{"formula": "Sc3Si6N11", "sg": "P4bm", "xc": "PBEsol", "cell volume V [Å³]": 452.4, "number of atoms in the cell": 40}
{"formula": "Pb2HfTiO6", "sg": "Cm", "xc": "HSE06", "unit-cell volume [Å³]": 272.8, "number of formula units Z": 2}
{"formula": "Ba2AgAu4Sb3", "sg": "P-4m2", "xc": "PET-OMat-S (machine-learned potential)", "cell volume [Å³]": 267.4, "number of atoms in the cell": 10, "volume per atom [Å³]": 26.74}
{"formula": "LaCoC2", "sg": "Amm2", "xc": "SevenNet-l3i5 (machine-learned potential)", "unit-cell volume [Å³]": 109.7, "number of atoms in the cell": 8}
{"formula": "sulvanite-type copper tantalum selenide", "xc": "LDA+U", "unit-cell volume (Z = 1) [Å³]": 169.9}
{"formula": "1T-hafnium disulfide", "xc": "PBE+D3(BJ)", "cell volume [Å³]": 64.54, "number of formula units Z": 1}
{"formula": "Y2Pd5Si2", "sg": "P4/mmm", "xc": "HSE06", "cell volume V (9 atoms) [Å³]": 153.2, "volume per atom [Å³]": 17.03}
{"formula": "Cs2HgFBr3", "sg": "Immm", "xc": "PBEsol", "volume of the conventional unit cell [Å³]": 470.9, "number of formula units Z": 2}